Formula; Symmetry; Functional; Remark; Total magnetic moment per formula unit [μB]
monoclinic K₂SrOsO₆; P2₁/c, #14; PBE; -; 0.00
trigonal BaUTaO₆; P3̄1c, #163; r2SCAN+U; -; 1.00
tetragonal Cs₄RhO₄; I4/m, #87; r2SCAN; not the ground state; 3.00
TiCrMnC; P4/mmm; r2SCAN; -; 1.74
monoclinic K₄Lu₆CdO₁₂; P2/m, #10; HSE06; -; 0.00
orthorhombic La₆VN; Cmcm, #63; r2SCAN; -; 0.00
tetragonal MgAl₂Te₄; I4̄, #82; r2SCAN; -; 0.00
cubic Ti₄FeCo₃; Im3̄m, #229; PBE; another spin order may be lower; 2.70
trigonal TiCoS₂; P3̄1m, #162; PBEsol; doubtful; 0.26
Nb3MnFe8; R3m; r2SCAN; -; 20.17
Yb2GaAsO6; C2/m; r2SCAN; -; 0.00
rhombohedral Cs₃Sb₇; R3m, #160; HSEsol; -; 0.00